Simulation summary

r2SCAN+rVV10 predicts that Cl2 O1 Ru1 (Immm) has a unit cell volume (Z = 2) of 145.3 Å³ and a volume per atom of 18.16 Å³.

SevenNet-0 (machine-learned potential) predicts that Nb1 O4 Si1 (Cmmm) has a unit-cell volume (Z = 2) of 118.9 Å³ and a volume per atom of 9.906 Å³.

r2SCAN predicts that Ge2 Pu1 (I4_1/amd) has a unit-cell volume (Z = 4) of 262.3 Å³.

r2SCAN gives Cu1 Ru5 Zr6 (Immm) a unit cell volume (Z = 2) of 415.9 Å³.

r2SCAN predicts that τ-manganese aluminum (P4/mmm) has a unit cell volume of 27.78 Å³ and a number of atoms in the cell of 2.

r2SCAN gives Co1 Ge1 Hf1 (Pnma) a volume of the unit cell of 181.4 Å³ and a number of atoms in the cell of 12.

PBEsol predicts that CuSe (cupric selenide) (P4_2/mmc) has a volume of the unit cell (4 atoms) of 82.09 Å³.

HSE06 predicts that Co1 Ru1 W6 (Pm-3) has a unit-cell volume of 119.2 Å³, a number of formula units Z of 1 and a volume per atom of 14.90 Å³.

optB88-vdW gives Cu1 V7 (I4/mmm) a unit-cell volume (16 atoms) of 210.0 Å³ and a volume per atom of 13.12 Å³.

r2SCAN gives Ba1 In2 O6 Ru1 (Pnma) a unit-cell volume (Z = 8) of 1096 Å³.

r2SCAN gives Br2 Ga1 I1 (P6_3/mmc) (remark: doubtful: it relaxed to a cell whose proportions differ from the given one's by over 8%) a volume of the unit cell (8 atoms) of 324.5 Å³ and a volume per atom of 40.56 Å³.

r2SCAN gives Gd1 La1 O8 V2 (I-4m2) a unit cell volume (24 atoms) of 347.3 Å³ and a volume per atom of 14.47 Å³.